crystal & space group & case & functional & result \\
\hline
Ag2Al2Te3S & C2 & electrons & HSE06 + spin-orbit coupling & maximum power factor divided by relaxation time at 600 K with a Seebeck coefficient magnitude of at least 100 μV/K 4.6 ×10¹⁰ W/(m K² s); maximum power factor divided by relaxation time at 900 K with a Seebeck coefficient magnitude of at least 100 μV/K 9.9 ×10¹⁰ W/(m K² s) \\
Ni5Ru & Pmmn & - & r2SCAN meta-GGA & heat of formation 0.06 eV per atom \\
trigonal Mo3Mn8Ir & P3m1 & - & r2SCAN meta-GGA & mean Mo Bader volume 15.7 Å3; mean Mn Bader volume 11.4 Å3; mean Ir Bader volume 20.1 Å3 \\
tetragonal Rh3ZnGa2 & P4/mmm & - & DFT (PBEsol) & frequency of the lowest Γ-point optical mode (negative values denote imaginary frequencies) 92.60 1/cm \\